Computed values

[HSE06] Ca3HgO4 (space group Pmmn): theoretical band gap = 1.81 eV
[r²SCAN+D3(BJ)] carbon tetrabromide phase II, P = 4 GPa: theoretical band gap = 2.70 eV
[HSE06] Cs2P (space group P-1, No. 2): theoretical band gap = 0.00 eV
[GW (G0W0 from HSE06)] 1T-platinum disulfide, P = 1.5 GPa: theoretical band gap = 1.05 eV; vs experimental value: PtS2 (P-3m1) at ambient pressure: band gap 0.95 eV
[HSE06] Mo3TiSr4O12 (space group P2/m, No. 10): theoretical band gap = 1.07 eV
[HSE06] NpTl3K2O6 (space group C2/m, No. 12): theoretical band gap = 2.17 eV
[OFR2] Pb2PtLaSi (space group I4mm, No. 107), uniaxial strain ε = +2.4% along [110]: theoretical band gap = 0.00 eV
[LDA] Pd3SeS5 (space group R3, No. 146): theoretical band gap = 0.00 eV
[HISS] PdFe5Mn2 (space group Imm2, No. 44) (remark: not the ground state): theoretical band gap = 0.00 eV
[HSE06] Ca4SiP4 (space group P42/nmc, No. 137): theoretical band gap = 1.19 eV
[r²SCAN+rVV10] RuCuO5 (space group P-1, No. 2): theoretical band gap = 0.00 eV
[HSE06] BaBi15Ti12O48 (space group P1): theoretical band gap = 0.82 eV